Calculations on half-Heusler LiMgP (F4̄3m) with PBEsol yield a shear modulus (Hill average) of 43.35 GPa, a Young's modulus (Hill average) of 103.5 GPa, an elastic constant C11 of 113.8 GPa, an elastic constant C12 of 27.45 GPa and an elastic constant C44 of 43.48 GPa.
Calculations on NbMoV₈Si₆ (niobium molybdenum vanadium silicide) (I4̄2m) with PET-MAD-S 1.6 (machine-learned potential) yield a shear modulus (Hill average) of 112.6 GPa, a Young's modulus (Hill average) of 281.2 GPa, a highest zone-centre vibration of the computed cell of 500.8 cm⁻¹, an energy of mixing from NbV4Si3 and MoV4Si3 in the I4/mcm structure of -4.518 meV/atom, a Poisson's ratio (Hill average) of 0.248 and a longitudinal speed of sound in a polycrystal of 7.552 km/s.
Calculations on InAl₄P₃As₂ (Imm2) with MACE-MPA-0 (machine-learned potential) yield a shear modulus (Hill average) of 37.64 GPa, a Young's modulus (Hill average) of 98.33 GPa, a Poisson's ratio (Hill average) of 0.306, a Vickers hardness (empirical estimate) of 5.683 GPa, a longitudinal speed of sound in a polycrystal of 6.296 km/s and a transverse speed of sound in a polycrystal of 3.327 km/s.
With PET-OMAD-S (machine-learned potential), we obtain for the Ru-W-Mo compound RuWMo₂ (Fm3̄m) a shear modulus (Hill average) of 80.59 GPa, a Young's modulus (Hill average) of 220.5 GPa, an elastic constant C11 of 346.7 GPa, an elastic constant C12 of 245.3 GPa, an elastic constant C44 of 109.9 GPa and a Poisson's ratio (Hill average) of 0.368.
Calculations on inverse perovskite Sc₃InC with PBEsol yield a shear modulus (Hill average) of 87.76 GPa, a Young's modulus (Hill average) of 206.1 GPa, an elastic constant C11 of 230.7 GPa, an elastic constant C12 of 42.81 GPa, an elastic constant C44 of 83.85 GPa and a Poisson's ratio (Hill average) of 0.174.
With MACE-MPA-0 (machine-learned potential), we obtain for rock salt LaSb (Fm3̄m) a shear modulus (Hill average) of 31.46 GPa, a Young's modulus (Hill average) of 77.94 GPa, an elastic constant C11 of 118.9 GPa, an elastic constant C12 of 15.11 GPa, an elastic constant C44 of 22.22 GPa and a Poisson's ratio (Hill average) of 0.239.
With MACE-MPA-0 (machine-learned potential), we obtain for B₄Ge (R3̄m) a shear modulus (Hill average) of 67.53 GPa, a Young's modulus (Hill average) of 178.4 GPa, an elastic constant C11 of 302.3 GPa, an elastic constant C12 of 149.2 GPa, an elastic constant C13 of 69.72 GPa and an elastic constant C33 of 318.2 GPa.
Calculations on GaScIn₂N₄ (gallium scandium indium nitride) (R3̄m) with PET-OMAD-S (machine-learned potential) yield a shear modulus (Hill average) of 95.25 GPa, a Young's modulus (Hill average) of 244.4 GPa, an elastic constant C11 of 327.1 GPa, an elastic constant C12 of 148.2 GPa, an elastic constant C13 of 95.24 GPa and an elastic constant C33 of 356.5 GPa.
With PBEsol+D3(BJ), we obtain for Ga4SbAs3 (P-43m) (on the lattice of In4SbAs3) a shear modulus (Hill average) of 28.49 GPa, a Young's modulus (Hill average) of 59.33 GPa, an elastic constant C11 of 53.39 GPa, an elastic constant C12 of 5.64 GPa, an elastic constant C44 of 32.06 GPa and a Poisson's ratio (Hill average) of 0.041.
With PET-OMat-S (machine-learned potential), we obtain for Al₄P₃As (Amm2) a shear modulus (Hill average) of 44.66 GPa, a Young's modulus (Hill average) of 112.7 GPa, a Poisson's ratio (Hill average) of 0.262, a Vickers hardness (empirical estimate) of 6.744 GPa, a longitudinal speed of sound in a polycrystal of 7.214 km/s and a transverse speed of sound in a polycrystal of 4.096 km/s.
Calculations on hexagonal Li₃Sb (P6₃/mmc) with PET-OMAD-S (machine-learned potential) yield a shear modulus (Hill average) of 23.10 GPa, a Young's modulus (Hill average) of 54.62 GPa, an elastic constant C11 of 73.64 GPa, an elastic constant C12 of 15.41 GPa, an elastic constant C13 of 1.56 GPa and an elastic constant C33 of 74.22 GPa.
Calculations on HfPtSi (F-43m) (+0.75% biaxial strain in the (111) plane) with PBEsol yield a shear modulus (Hill average) of 69.02 GPa, a Young's modulus (Hill average) of 182.1 GPa, an energy relative to the unstrained cell of 1.697 meV/atom, a mean in-plane stress, positive in tension of 2.288 GPa and a Poisson's ratio (Hill average) of 0.319.